r²SCAN predicts that monoclinic K₂O₇Pu₂ (space group C2/c) has an rms displacement of O along the a axis at 298 K of 0.119 Å, a √⟨u_b²⟩ of O at 298 K of 0.121 Å and an rms displacement of O along c at 298 K of 0.111 Å. r2SCAN+rVV10 predicts that Y₂SiO₅(10-1) [C2/c] covered by Lu(10-11) [P6₃/mmc] has a shortest film–substrate distance of 2.17 Å and a dipole-induced potential shift at the interface of 1.44 eV. WC predicts that monoclinic CuRuSr₂Zn₆ (space group C2/m) has a ΔEf of -0.1 eV atom⁻¹. r2SCAN+U+rVV10 predicts that monoclinic Cl₆Cu₂HgNa (space group C2/c) has a Cu 3d PDOS at EF (states/eV/Cu atom) of 0.70, a Hg 5d PDOS at EF (states/eV/Hg atom) of 0.022 and a Cl 3p PDOS at EF (states/eV/Cl atom) of 0.13.